We ran a search for hops corrected in HSE06 (with a learned potential, which alone relaxed some or all structures) on Hf2SnO6 [C2/m] (ion: O, by: vacancy, directions: 3) (remark: here with no correction for the supercell's size) and found that its E<sub>m</sub>(V_O) for 3D percolation (HSE06) is 1.50 eV.